DFT results

Within r2SCAN with HSE06 band edges, Cr<sub>Cu</sub> in chalcopyrite AlCuSe<sub>2</sub> is found to have a ZPL (e⁻ capture at q = +1) of 1.39 eV, a relaxation energy for electron capture in charge state +1 of 0.17 eV, a mean phonon energy ħω for electron capture at q = +1 of 29 meV, a S (Huang–Rhys, lower bound) for e⁻ capture at q = +1 of 5.9, a classical activation energy for non-radiative electron capture by a centre of charge +1 of 2.12 eV and a luminescence band maximum for radiative capture of an electron by the defect with charge +1 of 1.21 eV.

Within r2SCAN meta-GGA, orthorhombic GaY<sub>2</sub> (space group Pmmn) is found to have a shortest Y–Ga bond length of 2.92 Å and a smallest yttrium–yttrium separation d<sub>min</sub> of 3.14 Å.

Within r2SCAN shifted to the HSE06 gap, orthorhombic BiTeO<sub>3</sub>F (space group Pca2<sub>1</sub>) is found to have a refractive index along the a axis at 589 nm of 2.22, a n (E ∥ b, λ = 589 nm) of 2.22 and a refractive index for 589 nm light polarised parallel to the c-axis of 2.13.

orthorhombic SnAl<sub>2</sub>Pd<sub>8</sub> (space group Immm) was studied in r2SCAN meta-GGA, where its E<sub>f</sub> equals -0.60 eV/atom.